First-principles data

[a learned potential, on slabs that it relaxed and DFT didn't] trigonal Li4Ta4O9 (space group P-31m, No. 162): Wulff-averaged surface energy from slabs optimized by a machine learning interatomic potential without DFT relaxation = 0.85 J/m^2, surface area share of the dominant form in the equilibrium morphology (slabs relaxed by ML potential, not DFT) = 68 %, equilibrium crystal shape (ECS) flatness (slabs relaxed by ML potential, not DFT) = 3.96, equilibrium morphology elongation (slabs optimised with an ML potential, not with DFT) = 1, Wulff shape sphericity (MLIP-relaxed slabs, no DFT relaxation) = 0.65